First-principles data

crystal & space group & functional & mean Bader effective charge QB of Co [e] & mean Bader effective charge QB of Ti [e] & mean Bader effective charge QB of V [e] & mean Bader effective charge QB of P [e] & mean Bader effective charge QB of O [e] \\
\hline
triclinic Co2Ti3V(PO4)6 & P1, No. 1 & r2SCAN+U & 1.45 & 2.41 & 2.08 & 3.91 & -1.49 \\